With PBEsol + spin-orbit coupling, we obtain for BaBi3 (space group Pm-3m, cubic) an energy below which phonons contribute half of the electrical resistivity at 77 K of 3.8 meV. Calculations on BaPtSn (space group P2_13, cubic) with r²SCAN yield an energy below which phonons contribute half of the electrical resistivity at 77 K of 8.0 meV. Calculations on InPtY (space group P-62m, hexagonal) with PBEsol + spin-orbit coupling yield an energy below which phonons contribute half of the electrical resistivity at 77 K of 11 meV. With r²SCAN, we obtain for Zr3GaC (space group Cmcm) an energy below which phonons contribute half of the electrical resistivity at 77 K of 15 meV.